Simulation summary

r²SCAN with spin–orbit coupling run on InAlF4 (C2/c), electrons finished: 300 K Seebeck coefficient when doped to 1e+18 carriers per cubic centimeter = -623 uV/K, 300 K Seebeck coefficient when doped to 1e+19 carriers per cubic centimeter = -424 uV/K, 300 K Seebeck coefficient when doped to 1e+20 carriers per cubic centimeter = -226 uV/K, 300 K Seebeck coefficient when doped to 1e+21 carriers per cubic centimeter = -49 uV/K
hybrid DFT (HSE06) run on Ta2NdCsO7 (P4/mmm, #123), hole carriers finished: 300 K Seebeck coefficient when doped to 1e+18 carriers per cubic centimeter = 675 uV/K, 300 K Seebeck coefficient when doped to 1e+19 carriers per cubic centimeter = 477 uV/K, 300 K Seebeck coefficient when doped to 1e+20 carriers per cubic centimeter = 281 uV/K, 300 K Seebeck coefficient when doped to 1e+21 carriers per cubic centimeter = 101 uV/K
r²SCAN with spin–orbit coupling run on BiSbTe3 (P2/m, #10), hole carriers (remark: The undoped crystal's own electrons and holes change the coefficient by 10 μV/K or more up to 10¹⁹ per cm³ at 300 K, up to 10²⁰ at 600 K and up to 10²⁰ at 900 K, and the second set's often at heavier doping and lower temperature too. Those values hang on the gap, and on giving electrons and holes the same relaxation time. r2SCAN usually makes a gap too narrow. HSE06 gives these bands a gap of 0.12 eV) finished: 300 K Seebeck coefficient when doped to 1e+18 carriers per cubic centimeter = 176 uV/K, 300 K Seebeck coefficient when doped to 1e+19 carriers per cubic centimeter = 271 uV/K, 300 K Seebeck coefficient when doped to 1e+20 carriers per cubic centimeter = 120 uV/K
r²SCAN with spin–orbit coupling run on lead(II) selenide (Cmcm, #63), hole carriers (remark: The undoped crystal's own electrons and holes change the coefficient by 10 μV/K or more up to 10¹⁹ per cm³ at 900 K, and the second set's often at heavier doping and lower temperature too. Those values hang on the gap, and on giving electrons and holes the same relaxation time. r2SCAN usually makes a gap too narrow. HSE06 gives these bands a gap of 0.88 eV) finished: 300 K Seebeck coefficient when doped to 1e+18 carriers per cubic centimeter = 486 uV/K, 300 K Seebeck coefficient when doped to 1e+19 carriers per cubic centimeter = 294 uV/K, 300 K Seebeck coefficient when doped to 1e+20 carriers per cubic centimeter = 128 uV/K, 300 K Seebeck coefficient when doped to 1e+21 carriers per cubic centimeter = 45 uV/K
r²SCAN with spin–orbit coupling run on tetragonal SBT, n-type carriers finished: 300 K Seebeck coefficient when doped to 1e+18 carriers per cubic centimeter = -523 uV/K, 300 K Seebeck coefficient when doped to 1e+19 carriers per cubic centimeter = -328 uV/K, 300 K Seebeck coefficient when doped to 1e+20 carriers per cubic centimeter = -156 uV/K, 300 K Seebeck coefficient when doped to 1e+21 carriers per cubic centimeter = -29 uV/K
r²SCAN with spin–orbit coupling run on triclinic WO3 (P-1), holes finished: 300 K Seebeck coefficient when doped to 1e+18 carriers per cubic centimeter = 727 uV/K, 300 K Seebeck coefficient when doped to 1e+19 carriers per cubic centimeter = 529 uV/K, 300 K Seebeck coefficient when doped to 1e+20 carriers per cubic centimeter = 332 uV/K, 300 K Seebeck coefficient when doped to 1e+21 carriers per cubic centimeter = 148 uV/K
r²SCAN with spin–orbit coupling run on Sc2Sr2O5 (P4/mmm, #123), hole carriers finished: 300 K Seebeck coefficient when doped to 1e+18 carriers per cubic centimeter = 582 uV/K, 300 K Seebeck coefficient when doped to 1e+19 carriers per cubic centimeter = 384 uV/K, 300 K Seebeck coefficient when doped to 1e+20 carriers per cubic centimeter = 188 uV/K, 300 K Seebeck coefficient when doped to 1e+21 carriers per cubic centimeter = 53 uV/K
HSE06 with spin–orbit coupling run on chalcopyrite SnBeAs2 (I-42d, #122), n-type carriers finished: 300 K Seebeck coefficient when doped to 1e+18 carriers per cubic centimeter = -443 uV/K, 300 K Seebeck coefficient when doped to 1e+19 carriers per cubic centimeter = -250 uV/K, 300 K Seebeck coefficient when doped to 1e+20 carriers per cubic centimeter = -94 uV/K, 300 K Seebeck coefficient when doped to 1e+21 carriers per cubic centimeter = -52 uV/K
r²SCAN with spin–orbit coupling run on Ga4CaSrO8 (Imm2, #44), hole carriers finished: 300 K Seebeck coefficient when doped to 1e+18 carriers per cubic centimeter = 711 uV/K, 300 K Seebeck coefficient when doped to 1e+19 carriers per cubic centimeter = 512 uV/K, 300 K Seebeck coefficient when doped to 1e+20 carriers per cubic centimeter = 316 uV/K, 300 K Seebeck coefficient when doped to 1e+21 carriers per cubic centimeter = 132 uV/K
r²SCAN with spin–orbit coupling run on TaRhO4 (I41md, #109), hole carriers (remark: The undoped crystal's own electrons and holes change the coefficient by 10 μV/K or more up to 10¹⁸ per cm³ at 900 K, and the second set's often at heavier doping and lower temperature too. Those values hang on the gap, and on giving electrons and holes the same relaxation time. r2SCAN usually makes a gap too narrow. HSE06 gives these bands a gap of 2.72 eV) finished: 300 K Seebeck coefficient when doped to 1e+18 carriers per cubic centimeter = 611 uV/K, 300 K Seebeck coefficient when doped to 1e+19 carriers per cubic centimeter = 413 uV/K, 300 K Seebeck coefficient when doped to 1e+20 carriers per cubic centimeter = 222 uV/K, 300 K Seebeck coefficient when doped to 1e+21 carriers per cubic centimeter = 73 uV/K
r²SCAN with spin–orbit coupling run on Ta2Ba3S8 (P2/m, #10), n-type carriers (remark: The undoped crystal's own electrons and holes change the coefficient by 10 μV/K or more up to 10¹⁸ per cm³ at 900 K, and the second set's often at heavier doping and lower temperature too. Those values hang on the gap, and on giving electrons and holes the same relaxation time. r2SCAN usually makes a gap too narrow. HSE06 gives these bands a gap of 1.36 eV) finished: 300 K Seebeck coefficient when doped to 1e+18 carriers per cubic centimeter = -409 uV/K, 300 K Seebeck coefficient when doped to 1e+19 carriers per cubic centimeter = -219 uV/K, 300 K Seebeck coefficient when doped to 1e+20 carriers per cubic centimeter = -77 uV/K, 300 K Seebeck coefficient when doped to 1e+21 carriers per cubic centimeter = -13 uV/K
r²SCAN with spin–orbit coupling run on AlBiTeO6 (P312, #149), hole carriers finished: 300 K Seebeck coefficient when doped to 1e+18 carriers per cubic centimeter = 498 uV/K, 300 K Seebeck coefficient when doped to 1e+19 carriers per cubic centimeter = 302 uV/K, 300 K Seebeck coefficient when doped to 1e+20 carriers per cubic centimeter = 129 uV/K, 300 K Seebeck coefficient when doped to 1e+21 carriers per cubic centimeter = 56 uV/K
r²SCAN with spin–orbit coupling run on GaRbH2AsO4F3 (C2/c, #15), n-type carriers finished: 300 K Seebeck coefficient when doped to 1e+18 carriers per cubic centimeter = -416 uV/K, 300 K Seebeck coefficient when doped to 1e+19 carriers per cubic centimeter = -225 uV/K, 300 K Seebeck coefficient when doped to 1e+20 carriers per cubic centimeter = -75 uV/K
r²SCAN with spin–orbit coupling run on SnAuY (P63mc, #186), n-type carriers (remark: The undoped crystal's own electrons and holes change the coefficient by 10 μV/K or more up to 10²¹ per cm³ at 300 K, up to 10²¹ at 600 K and up to 10²¹ at 900 K, and the second set's often at heavier doping and lower temperature too. Those values hang on the overlap, and on giving electrons and holes the same relaxation time. r2SCAN can close a real gap. HSE06 gives these bands no gap) finished: 300 K Seebeck coefficient when doped to 1e+18 carriers per cubic centimeter = -17 uV/K, 300 K Seebeck coefficient when doped to 1e+19 carriers per cubic centimeter = -18 uV/K, 300 K Seebeck coefficient when doped to 1e+20 carriers per cubic centimeter = -21 uV/K, 300 K Seebeck coefficient when doped to 1e+21 carriers per cubic centimeter = -33 uV/K
r²SCAN with spin–orbit coupling run on Ba2Cu3P4 (Ibam), holes (remark: The undoped crystal's own electrons and holes change the coefficient by 10 μV/K or more up to 10²¹ per cm³ at 300 K, up to 10²¹ at 600 K and up to 10²¹ at 900 K, and the second set's often at heavier doping and lower temperature too. Those values, of which some even have their sign reversed, hang on the overlap, and on giving electrons and holes the same relaxation time. r2SCAN can close a real gap. HSE06 gives these bands no gap) finished: 300 K Seebeck coefficient when doped to 1e+18 carriers per cubic centimeter = 1 uV/K, 300 K Seebeck coefficient when doped to 1e+19 carriers per cubic centimeter = 1 uV/K, 300 K Seebeck coefficient when doped to 1e+20 carriers per cubic centimeter = 0 uV/K, 300 K Seebeck coefficient when doped to 1e+21 carriers per cubic centimeter = -11 uV/K
r²SCAN with spin–orbit coupling run on K6Si2O7 (P21/c), holes (remark: The holes are so heavy that they may hop rather than move in bands, which the calculation assumes) finished: 300 K Seebeck coefficient when doped to 1e+18 carriers per cubic centimeter = 756 uV/K, 300 K Seebeck coefficient when doped to 1e+19 carriers per cubic centimeter = 557 uV/K, 300 K Seebeck coefficient when doped to 1e+20 carriers per cubic centimeter = 359 uV/K, 300 K Seebeck coefficient when doped to 1e+21 carriers per cubic centimeter = 159 uV/K
HSE06 with spin–orbit coupling run on C12H12F4O8Zn (P-1), holes (remark: The holes are so heavy that they may hop rather than move in bands, which the calculation assumes) finished: 300 K Seebeck coefficient when doped to 1e+18 carriers per cubic centimeter = 730 uV/K, 300 K Seebeck coefficient when doped to 1e+19 carriers per cubic centimeter = 532 uV/K, 300 K Seebeck coefficient when doped to 1e+20 carriers per cubic centimeter = 332 uV/K, 300 K Seebeck coefficient when doped to 1e+21 carriers per cubic centimeter = 122 uV/K
hybrid DFT (HSE06) run on alpha-neodymium metaborate, hole carriers finished: 300 K Seebeck coefficient when doped to 1e+18 carriers per cubic centimeter = 656 uV/K, 300 K Seebeck coefficient when doped to 1e+19 carriers per cubic centimeter = 458 uV/K, 300 K Seebeck coefficient when doped to 1e+20 carriers per cubic centimeter = 264 uV/K, 300 K Seebeck coefficient when doped to 1e+21 carriers per cubic centimeter = 102 uV/K
r²SCAN with spin–orbit coupling run on Be2TeSe (P-4m2, #115), hole carriers finished: 300 K Seebeck coefficient when doped to 1e+18 carriers per cubic centimeter = 372 uV/K, 300 K Seebeck coefficient when doped to 1e+19 carriers per cubic centimeter = 193 uV/K, 300 K Seebeck coefficient when doped to 1e+20 carriers per cubic centimeter = 93 uV/K, 300 K Seebeck coefficient when doped to 1e+21 carriers per cubic centimeter = 34 uV/K
HSE06 with spin–orbit coupling run on Hg4Te3S (P-4m2), electrons finished: 300 K Seebeck coefficient when doped to 1e+18 carriers per cubic centimeter = -104 uV/K, 300 K Seebeck coefficient when doped to 1e+19 carriers per cubic centimeter = -54 uV/K
r²SCAN with spin–orbit coupling run on Cs2Te3 (Cmc21, #36), hole carriers (remark: The undoped crystal's own electrons and holes change the coefficient by 10 μV/K or more up to 10¹⁸ per cm³ at 600 K and up to 10¹⁹ at 900 K, and the second set's often at heavier doping and lower temperature too. Those values, of which some even have their sign reversed, hang on the gap, and on giving electrons and holes the same relaxation time. r2SCAN usually makes a gap too narrow. HSE06 gives these bands a gap of 1.08 eV) finished: 300 K Seebeck coefficient when doped to 1e+18 carriers per cubic centimeter = 687 uV/K, 300 K Seebeck coefficient when doped to 1e+19 carriers per cubic centimeter = 489 uV/K, 300 K Seebeck coefficient when doped to 1e+20 carriers per cubic centimeter = 291 uV/K, 300 K Seebeck coefficient when doped to 1e+21 carriers per cubic centimeter = 94 uV/K
HSE06 with spin–orbit coupling run on CaPdB2O6 (R-3, #148), hole carriers finished: 300 K Seebeck coefficient when doped to 1e+18 carriers per cubic centimeter = 763 uV/K, 300 K Seebeck coefficient when doped to 1e+19 carriers per cubic centimeter = 565 uV/K, 300 K Seebeck coefficient when doped to 1e+20 carriers per cubic centimeter = 367 uV/K, 300 K Seebeck coefficient when doped to 1e+21 carriers per cubic centimeter = 174 uV/K
r²SCAN with spin–orbit coupling run on Ca3BN3 (P4/mmm, #123), n-type carriers (remark: The undoped crystal's own electrons and holes change the coefficient by 10 μV/K or more up to 10¹⁸ per cm³ at 900 K, and the second set's often at heavier doping and lower temperature too. Those values hang on the gap, and on giving electrons and holes the same relaxation time. r2SCAN usually makes a gap too narrow. HSE06 gives these bands a gap of 1.32 eV) finished: 300 K Seebeck coefficient when doped to 1e+18 carriers per cubic centimeter = -379 uV/K, 300 K Seebeck coefficient when doped to 1e+19 carriers per cubic centimeter = -192 uV/K, 300 K Seebeck coefficient when doped to 1e+20 carriers per cubic centimeter = -59 uV/K, 300 K Seebeck coefficient when doped to 1e+21 carriers per cubic centimeter = -47 uV/K
HSE06 with spin–orbit coupling run on Mg4B6O13 (I-43m, #217), hole carriers (remark: The holes are so heavy that they may hop rather than move in bands, which the calculation assumes) finished: 300 K Seebeck coefficient when doped to 1e+18 carriers per cubic centimeter = 822 uV/K, 300 K Seebeck coefficient when doped to 1e+19 carriers per cubic centimeter = 623 uV/K, 300 K Seebeck coefficient when doped to 1e+20 carriers per cubic centimeter = 425 uV/K, 300 K Seebeck coefficient when doped to 1e+21 carriers per cubic centimeter = 227 uV/K